First-principles data

Nb₂CP MAX phase by AM05 → cell volume V (8 atoms) 107.2 Å³, volume per atom 13.40 Å³
In₂Te₃S₂ (C2/m) by r2SCAN+rVV10 → cell volume V (14 atoms) 424.6 Å³
Ga3B5N6As2 (Pmm2) by r2SCAN+D3(BJ) → cell volume V 217.1 Å³, number of atoms in the cell 16
L12 LaPb₃ (Pm-3m) by DFT (PBE) → cell volume V 123.5 Å³, number of formula units Z 1
HgZnTe₂ (Pmn2₁) by r2SCAN+rVV10 → cell volume V 249.8 Å³, number of formula units Z 2
Ni₂Pd₄Cu₃ (C2/m) by DFT (r2SCAN) → cell volume V 233.3 Å³, number of atoms in the cell 18
In₈Ga₇Al₁₆IrO₄₈ (P2) by hybrid DFT (HSE06) → cell volume V (80 atoms) 925.6 Å³, volume per atom 11.57 Å³
Na₃AuO₂ (P4₂/mnm) by DFT (r2SCAN) → cell volume V (Z = 4) 425.5 Å³
CaCu₂SiTe₄ (I-42m) by r2SCANh → cell volume V (16 atoms) 471.1 Å³
Li3(SO4)Br (R3m) by DFT (PBE) → cell volume V (hexagonal axes) 370.2 Å³, number of formula units Z 3
Li2MgTl (Fm-3m) by SCAN → cell volume V 287.4 Å³, number of atoms in the cell 16
Zr₂FePd₉ (P4/mmm) by DFT (r2SCAN) → cell volume V (Z = 1) 185.8 Å³
C28H18P6 (P-1) by rVV10 (remark: doubtful: it relaxed to a cell whose proportions differ from the given one's by over 8%) → cell volume V (52 atoms) 622.1 Å³
NaYTeSe (P2₁/m) by hybrid DFT (HSE06) → cell volume V (8 atoms) 228.3 Å³
LuBiO₃ (R3c) by r2SCANh → cell volume V (hexagonal axes, Z = 6) 460.5 Å³, volume per atom 15.35 Å³
B2NAs (P-6m2) by DFT (LDA) → cell volume V 51.16 Å³, number of formula units Z 1
Ni₆In (R-3) by DFT (r2SCAN) → cell volume V (hexagonal axes) 251.1 Å³, number of atoms in the cell 21, volume per atom 11.96 Å³
Cr₂TaO₆ (P-31m) by r2SCAN+U → cell volume V (Z = 1) 90.99 Å³
Ti₄PAsBiSb (P2/m) by MACE-MPA-0 (machine-learned potential) → cell volume V (8 atoms) 152.4 Å³
Ca₄Ga₃Te (Cmcm) by DFT (r2SCAN) → cell volume V (32 atoms) 899.5 Å³
Cs2ZnCl4F (P4/mmm) by hybrid DFT (HSE06) → cell volume V (Z = 1) 254.7 Å³
TlYS₂ (R-3m) by DFT (LDA) → cell volume V (hexagonal axes) 290.7 Å³, number of formula units Z 3, volume per atom 24.23 Å³
AlSbO₃ (Pm-3m) by MACE-MPA-0 (machine-learned potential) → cell volume V 54.62 Å³, number of atoms in the cell 5, volume per atom 10.92 Å³
tetragonal γ-LiAlO₂ by rev-vdW-DF2 → cell volume V 169.3 Å³, number of atoms in the cell 16, volume per atom 10.58 Å³